Task: estimate the GGA-PBE result for MoPtSi (P-62m).
Answer: cell volume 132.9 Å³ and number of atoms in the cell 9

Q: What does r2SCAN+U give for Cs<sub>2</sub>Os<sub>2</sub>Mo<sub>6</sub>O<sub>27</sub> (P-3)?
A: The cell volume is 785.9 Å³, the number of formula units Z is 1 and the volume per atom is 21.24 Å³.

Q: What does PET-MAD-S 1.6 (machine-learned potential) give for Sr3Ag2PdZn3Ga3 (Cm)?
A: The cell volume is 560.6 Å³ and the number of atoms in the cell is 24.

Task: estimate the r²SCAN result for CaF2-type PtGa<sub>2</sub>.
Answer: cell volume (Z = 4) 208.7 Å³ and volume per atom 17.39 Å³

Task: estimate the r2SCAN+D3(BJ) result for BF<sub>2</sub> (P2<sub>1</sub>/c).
Answer: cell volume (Z = 4) 148.4 Å³

Task: estimate the GGA-PBEsol result for wurtzite zinc sulfide.
Answer: cell volume 77.08 Å³, number of atoms in the cell 4 and volume per atom 19.27 Å³

Q: What does DFT-LDA give for mercurous iodide (Pm-3m)?
A: The cell volume is 53.88 Å³ and the number of atoms in the cell is 2.

Q: What does r2SCANh give for magnesium cyanamide (R-3m)?
A: The cell volume (hexagonal axes, Z = 3) is 129.7 Å³.

Q: What does PET-MAD-S 1.6 (machine-learned potential) give for Ir<sub>7</sub>Cd (Immm)?
A: The cell volume (16 atoms) is 234.5 Å³.

Task: estimate the PBE0 result for chalcopyrite copper gallium diselenide.
Answer: cell volume (16 atoms) 353.9 Å³ and volume per atom 22.12 Å³

Task: estimate the r2SCAN+U result for Li<sub>2</sub>MnV(P<sub>2</sub>O<sub>7</sub>)<sub>2</sub> (P1).
Answer: cell volume (22 atoms) 258.7 Å³ and volume per atom 11.76 Å³

Task: estimate the r2SCAN+rVV10 result for NiPSe3 (C2/m).
Answer: cell volume (Z = 4) 429.6 Å³

Task: estimate the PET-OMat-S (machine-learned potential) result for In<sub>2</sub>Ga<sub>3</sub>AlAs<sub>6</sub> (P2).
Answer: cell volume (12 atoms) 307.5 Å³

Q: What does GGA-PBEsol give for ordered Ti<sub>0.5</sub>Hf<sub>0.5</sub>Cr<sub>2</sub> (F-43m)?
A: The cell volume (24 atoms) is 328.0 Å³.

Q: What does r²SCAN give for Gd<sub>2</sub>OsO<sub>7</sub> (P-1)?
A: The cell volume (Z = 2) is 299.6 Å³.

Task: estimate the GGA-PBEsol result for Ba<sub>2</sub>HfO<sub>4</sub> (I4/mmm) (remark: doubtful: two programs disagree under PBEsol).
Answer: cell volume (14 atoms) 228.0 Å³